First-principles data

Compound, Symmetry, System, measured, Method, Remark, Result
Cr₂OCl₂, C2/c, -, -, r2SCAN+U, -, mass per unit volume 3.33 g/cm^3; ΔE vs. competing phases 74 meV/atom
Li₃Si, P4₂/mnm, -, -, PBE, -, formation enthalpy -0.2 eV/atom
Zn₂CdMgO₄, P4̄m2, 1 + 1 superlattice, -, LDA, -, CBM effective mass 0.17 m0
rhombohedral Sb, R-3m, +1% biaxial strain in the (0001) plane, -, PBE, "doubtful: the k-mesh, or the interpolation on it, may be too coarse", N(E) within ~0.2 eV of E_F 0.065 states/eV per atom
NaAlO2, Pna21, -, formation enthalpy = -1137.3 kJ/mol (298 K), r2SCANh, -, formation enthalpy -2.8 eV/atom
Cu₃Na₂KAs₂, R3̄m, -, -, PBE, -, V/N 21 Å3/atom
AlInP₂, P4̄m2, -1.2% uniaxial strain along [100], -, PBEsol, without LO-TO splitting, ω_max(Γ) 418 cm⁻¹
CaHfF6, P-31c, -, -, r²SCAN, -, theoretical energy gap 8.4 eV
SnSi5, I-4m2, "+3% biaxial strain in the (001) plane, other dimensions held", -, B3LYP, -, theoretical minimum direct energy gap 1.558 eV
lithium metaphosphate, C2/c, -, -, a fit to the RPA's screening (on r2SCAN's bands), -, screening parameter μ 1.44 Å⁻¹
Cd₃SSeTe, P3m1, "+3% biaxial strain in the (0001) plane, other dimensions held", -, PET-OMat-S (machine-learned potential), -, lowest optical-branch frequency at the BZ center (negative for an imaginary mode) 30.69 cm⁻¹
MoSi2-type PdTi₂, -, -1.5% biaxial strain in the (001) plane, -, PBEsol, -, lowest optical-branch frequency at the BZ center (negative for an imaginary mode) 158.4 cm⁻¹; basal-plane ρ_e-ph at 300 K 15.41 μΩ cm; phonon-limited resistivity along the c axis at 300 K 18.37 μΩ cm; e-ph coupling constant 0.317; electronic mean free path ℓ at 300 K 7.570 nm
Ga₂Y, P6/mmm, at 1 GPa, -, r²SCAN, -, N(E) within ~0.2 eV of E_F 0.353 states/eV per atom; average Fermi velocity 6.882 10⁵ m/s; orientationally averaged unscreened plasma frequency 4.820 eV; in-plane Drude plasma frequency 5.081 eV; free-carrier plasma energy in the c direction 4.250 eV; (ρλ)_avg over directions 15.39 10⁻¹⁶ Ω m²
AlCu, P4/nmm, -, -, PBEsol, -, N(E) within ~0.2 eV of E_F 0.248 states/eV per atom; average Fermi velocity 9.008 10⁵ m/s; orientationally averaged unscreened plasma frequency 7.101 eV; in-plane Drude plasma frequency 7.623 eV; free-carrier plasma energy in the c direction 5.919 eV; (ρλ)_avg over directions 10.57 10⁻¹⁶ Ω m²
InKS₂, R3̄m, -, -, HSE06+D3, -, total magnetic moment per atom 0.0 Bohr magnetons per atom
LaN₂, I4/mmm, -, -, PBE, -, formation enthalpy -0.8 eV/atom